CaPd3Si2 in Imm2, No. 44, As-on-Si substitution (AsSi) (site 2 of 2), substitution level 1/12 by PBEsol (remark: doubtful: the result may have an error that comes from the set-up or the analysis) → average distance from the dopant site to its 7 nearest neighbors 2.634 Å